Q: What does r2SCAN+U give for TaMo2O8 [Cm]?
A: The largest spin magnetic moment in an atom-centered sphere is 0.39 μB.

Task: estimate the r2SCAN result for Ra2Ge [Pnma].
Answer: L* 76, a* coordinate in CIELAB color space 2, b* value 1 and C*$_{ab}$ 2